First-principles data

lanthanum magnesium zirconium oxide (La$_2$MgZrO$_6$) (No. 14), (010) surface
functional: r²SCAN
remark: on (010), nearest to O and Zr
dissociative chemisorption energy of H$_2$ with fragments on neighbouring sites at the r²SCAN level: -0.36 eV